Calculated properties

r2SCAN, harmonic predicts that La7Y24GaO48 [No. 148] (element: Ga) has an upper-to-lower edge frequency ratio of the lowest phonon band gap (r2SCAN, 1 if no gap) of 1.05, a r2SCAN-calculated energy of zero-point motion of 56.3 meV/atom, a S_vib(298 K, r2SCAN) of 1712 J/(mol K), a r2SCAN Ga-projected mean phonon frequency ⟨ω⟩ of 173 cm^-1, a ⟨F⟩_Ga (r²SCAN) of 151 N/m and an RMS displacement of Ga along one axis at 0 K (r2SCAN) of 0.0408 Å.
r2SCAN+rVV10 predicts that La8Ir3AsTe4 [No. 166] has a formation energy relative to the convex hull of 33 meV/atom, a cohesive energy per atom of 5.78 eV/atom, a total DOS at the Fermi energy of 0.57 per eV per atom, an unenhanced Sommerfeld coefficient γ of 21.6 mJ/(mol K²), a D_calc of 7.72 g/cm^3 and a formation enthalpy with spin-orbit coupling of -1.408 eV/atom.
r2SCAN meta-GGA predicts that potassium-intercalated graphite (KC8) has a formation energy relative to the convex hull of 0.0 meV/atom, a cohesive energy per atom of 6.91 eV/atom, a total DOS at the Fermi energy of 0.20 per eV per atom, an unenhanced Sommerfeld coefficient γ of 4.32 mJ/(mol K²) and a D_calc of 1.99 g/cm^3. Measurements on it find a Sommerfeld coefficient of 6.273 mJ/(mol K²) (low-temperature specific heat).
harmonic phonons (r2SCAN, with PBEsol+U's Born charges) gives GdMoB4 [No. 55] a S_vib(298 K, r2SCAN) of 84.6 J/(mol K), a r2SCAN harmonic phonon heat capacity at 298 K of 98.4 J/(mol K), a r2SCAN frequency of the highest-lying Γ phonon before the LO-TO correction of 852 cm^-1, a r²SCAN minimum phonon frequency (negative if imaginary, otherwise set to 0) of 0 cm^-1, a r2SCAN frequency of the lowest optical mode at Γ (negative values denote imaginary frequencies) of 109 cm^-1 and a r2SCAN phonon frequency averaged over all modes of 465 cm^-1.
r2SCAN meta-GGA gives ScHf4Co5 [P4/mmm] a formation energy relative to the convex hull of 3 meV/atom, a cohesive energy per atom of 5.72 eV/atom, a total DOS at the Fermi energy of 0.36 per eV per atom, an unenhanced Sommerfeld coefficient γ of 8.6 mJ/(mol K²), a D_calc of 11.02 g/cm^3 and a formation enthalpy with spin-orbit coupling of -0.413 eV/atom.
r2SCAN meta-GGA gives Ti3Sn [No. 223] a lowest q = 0 optical phonon frequency ν_opt (minus sign if imaginary) of 95.09 cm^-1, a directionally averaged linear coefficient of thermal expansion (CTE) at 300 K of 9.312 ppm/K, a Grüneisen constant γ at 300 K of 1.500, a heat capacity at 300 K under constant pressure of 99.12 J/(mol K) and an entropy (298.15 K) of 129.92 J/(mol K).
r2SCAN meta-GGA predicts that MgCu2P2 [No. 164] has a formation energy relative to the convex hull of 95 meV/atom, a cohesive energy per atom of 3.52 eV/atom, a total DOS at the Fermi energy of 0.46 per eV per atom, an unenhanced Sommerfeld coefficient γ of 5.45 mJ/(mol K²) and a D_calc of 4.53 g/cm^3.
PBEsol+DMFT predicts that Ti2Ag4Ni2B [No. 139] has a Sommerfeld coefficient γ of 64.233 mJ/(mol K²).